Computed values

With r²SCAN, we obtain for BaHoFe<sub>2</sub>O<sub>5</sub> in P4/mmm a unit cell volume of 113.2 Å³ and a number of atoms in the cell of 9.

Calculations on bromine in R-3m with r2SCAN+D3(BJ) yield a cell volume (hexagonal axes) of 210.3 Å³ and a number of atoms in the cell of 6.

With HSE, we obtain for Ga2Al3P2N3 in R3m a volume of the unit cell (hexagonal axes) of 428.4 Å³, a number of atoms in the cell of 30 and a volume per atom of 14.28 Å³.

Calculations on zirconium monogermanide in Cmcm with HSE yield a unit cell volume of 148.6 Å³ and a number of formula units Z of 4.

With r2SCAN+rVV10, we obtain for RbGdZnSe<sub>3</sub> in Cmcm a cell volume V of 681.8 Å³ and a number of atoms in the cell of 24.

With OFR2, we obtain for Ta2CrRu in P4/mmm a unit cell volume (4 atoms) of 59.76 Å³.

Calculations on WMoSb<sub>2</sub> in P-6m2 with GGA-PBE yield a unit cell volume (4 atoms) of 80.12 Å³.

Calculations on Sc<sub>2</sub>GaAlO<sub>6</sub> in R-3 with MS0 yield a conventional cell volume (hexagonal axes, 30 atoms) of 309.8 Å³ and a volume per atom of 10.33 Å³.

With MS-PBEl, we obtain for Ru<sub>2</sub>CoAl<sub>3</sub> in P4/mmm a cell volume of 76.58 Å³ and a number of formula units Z of 1.

With r²SCAN, we obtain for lithium disilicate in P-4 a cell volume (18 atoms) of 211.9 Å³ and a volume per atom of 11.77 Å³.

Calculations on Si<sub>3</sub>GeC<sub>2</sub> in Cc with GGA-PBEsol yield a unit-cell volume (24 atoms) of 318.6 Å³.

With LDA, we obtain for potassium hydrogen fluoride in I4/mcm a cell volume (16 atoms) of 194.2 Å³ and a volume per atom of 12.13 Å³.